Computed values

r2SCAN+U gives monoclinic IrO$_{16}$Sc$_3$V$_4$ (#12) a cell volume of 613.0 Å³ and a number of formula units Z of 2. HSE06+D3 predicts that rhombohedral Na$_2$Te$_2$V (#166) has a cell volume (hexagonal axes) of 376.8 Å³, a number of atoms in the cell of 15 and a volume per atom of 25.12 Å³. PBEsol predicts that MgAgZn2Te4 (Ama2) has a cell volume of 950.7 Å³ and a number of formula units Z of 4. LDA gives tetragonal SiSn (#119) a cell volume of 82.38 Å³ and a number of formula units Z of 2. r2SCAN predicts that rhombohedral Bi$_2$KLiO$_6$ (#146) has a cell volume (hexagonal axes) of 511.2 Å³, a number of formula units Z of 3 and a volume per atom of 17.04 Å³. r2SCAN+SOC gives monoclinic AlCuSSe (#9) a cell volume (16 atoms) of 318.5 Å³ and a volume per atom of 19.91 Å³. PBEsol predicts that tetragonal Hf$_3$O$_8$Si (#115) has a cell volume of 124.4 Å³ and a number of formula units Z of 1. vdW-DF3-opt1 gives tetragonal OsSc$_2$Zn$_3$ (#123) a cell volume of 96.87 Å³ and a number of atoms in the cell of 6. r2SCAN gives triclinic Bi$_{15}$Nb$_{16}$O$_{64}$Sc (#1) a cell volume of 1303 Å³ and a number of atoms in the cell of 96. r2SCAN predicts that cubic AgAsBaS$_3$ (#198) has a cell volume of 754.6 Å³ and a number of formula units Z of 4. r2SCAN predicts that tetragonal Nb$_2$Si$_2$Ta (#127) has a cell volume of 157.7 Å³, a number of formula units Z of 2 and a volume per atom of 15.77 Å³. r2SCAN predicts that ZrNi3Zn9 (C2/m) has a cell volume (26 atoms) of 353.1 Å³.